{"formula": "Pt₇InGe₂Bi₂", "sg": "I4/mmm, No. 139", "xc": "r²SCAN", "distance between the nearest platinum and germanium atoms [Å]": 2.43, "distance between the nearest platinum and indium atoms [Å]": 2.79, "distance between the nearest platinum and bismuth atoms [Å]": 2.83}
{"formula": "Ca₄Se₃S", "sg": "P4/mmm, No. 123", "case": "300 K", "xc": "r2SCAN+rVV10", "intragrain lattice thermal conductivity along a for a grain size of 100 nm [W/mK]": 8.6, "phonon thermal conductivity in the b direction inside one 100 nm grain [W/mK]": 8.6, "κ_L ∥ c (within one 100 nm grain) [W/mK]": 5.3}
{"formula": "Mn₂Rh₅SiB₂", "sg": "P4/mbm, No. 127", "xc": "r²SCAN", "remark": "metallic, and in good metals electrons carry most of the heat", "bulk-to-shear modulus ratio": 2.16, "longitudinal elastic wave velocity (v_l) [km s⁻¹]": 6.42, "sound velocity v_T (shear mode) [km s⁻¹]": 3.43, "average acoustic velocity [km s⁻¹]": 3.84, "Debye temp. [K]": 496, "κ_min [W/mK]": 1.4}
{"formula": "LiAgSn2S4", "sg": "Fmm2", "xc": "r²SCAN", "N(E_F) including spin-orbit coupling [per eV per atom]": 0.11}
{"formula": "Hg₂SnSiP₄", "sg": "I4̄, No. 82", "xc": "GGA-PBEsol", "remark": "without LO-TO splitting", "highest optical phonon frequency at Γ [cm⁻¹]": 447}
{"formula": "Ca₄MgPd₅", "sg": "P4/mmm, No. 123", "xc": "r²SCAN", "elastic stiffness constant C11 [GPa]": 83.7, "elastic stiffness constant C12 [GPa]": 56.7, "elastic stiffness constant C13 [GPa]": 53.4, "elastic stiffness constant C33 [GPa]": 99.2, "elastic stiffness constant C44 [GPa]": 30.0, "elastic stiffness constant C66 [GPa]": 30.3}
{"formula": "Na₂CoCl₂F₂", "sg": "C2/m, No. 12", "xc": "r2SCAN+U", "magnetization M [μ_B/atom]": 0.43}
{"formula": "YBi₃O₆", "sg": "Ia3̄, No. 206", "xc": "Meep, on r2SCAN with the gap of HSE06", "polarization contrast ratio of the wire grid at a wavelength of 193 nm [dB]": 33.1, "TM transmittance of the wire grid at 193 nm [%]": 24}
{"formula": "SrAg₂SnBr₆", "sg": "R3̄, No. 148", "xc": "r2SCAN+rVV10", "hole effective mass in the ab plane [m₀]": 2.5, "effective hole mass along the crystallographic c axis [m₀]": 3.4}
{"formula": "Tl₂GeTeO₆", "sg": "R3, No. 146", "xc": "r2SCAN+rVV10 shifted to the HSE06 gap", "energy at which direct absorption first reaches 1 per micrometre [eV]": 3.30, "calculated absorption threshold measured from the band-gap energy [eV]": 0.11, "energy at which direct absorption first reaches 10 per micrometre [eV]": 3.89, "589 nm absorption coefficient due to k-conserving transitions [per μm]": 0.00, "ideal solar cell efficiency η (thickness L = 0.5 μm, direct absorption) [%]": 2.1}
{"formula": "ScMnCu₄Ga₂", "sg": "P4/mmm, No. 123", "xc": "r²SCAN", "real part of the dielectric constant at a wavelength of 633 nm": -5.0, "ε″(633 nm)": 16}
{"formula": "stannite Ag₂CdGeSe₄", "case": "Cd vacancy defect, Δμ at the growth limit of lowest defect ΔH_f", "xc": "r2SCAN+rVV10 with HSE06 band edges", "formation energy at the VBM for charge state -2 [eV]": 1.92}
{"formula": "TmAgW₂O₈", "sg": "I4̄, No. 82", "xc": "r²SCAN", "incompressibility [GPa]": 103}
{"formula": "Sc₄Ga₃Al", "sg": "Pmm2, No. 25", "xc": "r²SCAN", "relative change in magnetic moment per unit volumetric strain, (dM/M)/(dV/V)": 0.09, "B [GPa]": 78.7}
{"formula": "LiPmTe₂", "sg": "R3̄m, No. 166", "xc": "r2SCAN+rVV10", "main component V_zz of the EFG tensor at Li [×10²¹ V/m²]": 0.009, "electric field gradient asymmetry η at the lithium nucleus": 0.00, "magnitude of the Li quadrupole coupling constant [MHz]": 0.0091, "maximum lithium nuclear quadrupole resonance (NQR) frequency [MHz]": 0.0045, "main component V_zz of the EFG tensor at Te [×10²¹ V/m²]": -0.29, "electric field gradient asymmetry η at the tellurium nucleus": 0.00}
{"formula": "BaAuAlGe₂", "sg": "I4mm, No. 107", "xc": "r²SCAN", "ε″ (interband, 3 eV)": 12, "ε″ (interband, 5 eV)": 6.9}